DFT results

compound  symmetry  system  functional  remark  result
La4SnTe2Se  P2/m  -  r2SCAN+rVV10  -  second-order elastic constant C46 22.7 GPa
Pd4Ag3Au2  C2/m  -  r2SCAN  -  unscreened plasma energy of the conduction electrons 5.21 eV; smallest principal Drude plasma energy ħω_p 4.88 eV; −Re(ε)/Im(ε) at a wavelength of 633 nm 0.39; solar energy absorption of an opaque layer 36 %; fraction of daylight transmitted by a 10-nm-thick film 28 %; energy width ΔE of the hyperbolic window 0.00 eV
Ba2ZnBi2  Ibam  -  r2SCAN+rVV10  -  rms vibrational amplitude of barium along a single axis at T = 0 K 0.043 Å; rms vibrational amplitude of zinc along a single axis at T = 0 K 0.050 Å; rms vibrational amplitude of bismuth along a single axis at T = 0 K 0.037 Å
NbCrCo  Imma  at p = 6 GPa  PBEsol  -  mean atomic volume 12.5 Å3/atom
Eu2NiO4  I4/mmm  -  r2SCAN+U  -  magnetic moment at the Eu site 6.16 Bohr magnetons; magnetic moment at the Ni site -1.31 Bohr magnetons
YScAg2Ge2  P3m1  -  r2SCAN  -  modulus of elasticity in shear 48.6 GPa; E-modulus 124 GPa; Poisson's ratio 0.28; theoretical density 6.88 g/cm3; bulk modulus −V(∂P/∂V) 90.3 GPa; AU 0.22
2H-CuAlO2  -  selenium-on-oxygen substitution (Se_O), 1/16 substitution  WC  doubtful: it includes the strain energy of another functional's geometry  substitutional energy 5.61 eV
NiRh6Ir  C2/m  -  r2SCAN  -  per-atom electron population of the occupied Ni(3d) states 8.7; centroid of the occupied Ni 3d PDOS (EF = 0) -2.03 eV; per-atom electron population of the occupied Rh(4d) states 8.2; centroid of the occupied Rh 4d PDOS (EF = 0) -3.18 eV; per-atom electron population of the occupied Ir(5d) states 7.8; centroid of the occupied Ir 5d PDOS (EF = 0) -3.71 eV
Ba2MgS3  Pnma  -  r2SCAN+rVV10  -  vibrational free energy F_vib at T = 50 K 32 meV atom⁻¹; vibrational free energy F_vib at T = 100 K 28 meV atom⁻¹; vibrational free energy F_vib at T = 200 K 9 meV atom⁻¹; vibrational free energy F_vib at T = 298 K -21 meV atom⁻¹; vibrational free energy F_vib at T = 600 K -155 meV atom⁻¹; vibrational free energy F_vib at T = 1000 K -392 meV atom⁻¹
Li4TiF7  Imm2  -  r2SCAN+U shifted to the HSE06 gap  -  direct absorption onset at α = 1 μm⁻¹ 7.85 eV; calculated absorption threshold measured from the band-gap energy 4.52 eV; direct absorption onset at α = 10 μm⁻¹ 8.13 eV; 589 nm absorption coefficient due to k-conserving transitions 0.00 per μm; ideal solar cell efficiency for a 0.5 μm thick absorber with direct absorption only 0.1 %
Mg2ScCu  P4mm  -  SCAN+rVV10  doubtful  Fermi-surface average of vF 6.065 10⁵ m/s
Mg2Si  P-62m  -  PBEsol  -  electrical resistivity at 300 K 36.4 micro-ohm cm
Pd5Pt2Zn  Pbam  -  r2SCAN  -  density of states at the Fermi energy including spin-orbit interaction 1.14 per eV per atom
La2Rh3AgGe4  P-4m2  -  r2SCAN  -  Vzz(La) 4.47 ×10²¹ V/m²; EFG asymmetry parameter η at the La site 0.69; magnitude of the La quadrupole coupling constant 22.3 MHz; highest zero-field quadrupole resonance frequency of the La nuclei 4.53 MHz; Vzz(Ag) 4.87 ×10²¹ V/m²; EFG asymmetry parameter η at the Ag site 0.00
HfAu2In  Fm-3m  -  HSE06  -  calculated band gap Eg 0.00 eV
Ga5P3Se3  Pmm2  absolute temperature 600 K  r2SCAN  -  phonon frequency below which 50% of the heat is carried for a grain size of 100 nm 67 cm⁻¹; phonon frequency below which 90% of the heat is carried for a grain size of 100 nm 138 cm⁻¹
CoMn  Pm-3m  -  vdW-DF2  -  mean atomic volume 12.3 Å3/atom
Rb3AcBi2Se6  C2/m  -  r2SCAN+rVV10  -  Vzz(Bi) -1.98 ×10²¹ V/m²; EFG asymmetry parameter η at the Bi site 0.02; magnitude of the Bi quadrupole coupling constant 20.2 MHz; highest zero-field quadrupole resonance frequency of the Bi nuclei 3.36 MHz; Vzz(Ac) 13.0 ×10²¹ V/m²; EFG asymmetry parameter η at the Ac site 0.02
Cu6As4S9  P1  -  r2SCAN shifted to the HSE06 gap  -  589 nm refractive index along an indicatrix axis inclined at 43° to b 3.81; 589 nm refractive index along an indicatrix axis inclined at 47° to b 4.00; 589 nm refractive index along an indicatrix axis inclined at 32° to a 4.07
TiCoIrZn  F-43m  -  r2SCAN  -  mean Bader charge on titanium atoms 1.51 e; mean Bader charge on cobalt atoms -0.23 e; mean Bader charge on iridium atoms -1.56 e; mean Bader charge on zinc atoms 0.28 e
TaIr3(110)/RuSi(110)  -  -  r2SCAN+rVV10  -  shortest nearest-neighbor distance across the interface 2.41 Å; dipole potential step across the interface -0.58 eV
ScIn2  I4_1/amd  -  r2SCAN  -  per-atom electron population of the occupied Sc(3d) states 1.9; centroid of the occupied Sc 3d PDOS (EF = 0) -1.37 eV; per-atom electron population of the occupied In(5s) states 1.1; centroid of the occupied In 5s PDOS (EF = 0) -5.53 eV; per-atom electron population of the occupied In(5p) states 2.2; centroid of the occupied In 5p PDOS (EF = 0) -2.97 eV
FeIn2Se4  I-42m  -  r2SCAN+rVV10  -  energy above the convex hull 14 meV atom⁻¹; E_coh 3.58 eV/atom; theoretical density 5.25 g/cm3
chalcopyrite BeSnN2  -  -  r2SCAN  -  distance between the nearest beryllium and nitrogen atoms 1.80 Å; distance between the nearest tin and nitrogen atoms 2.07 Å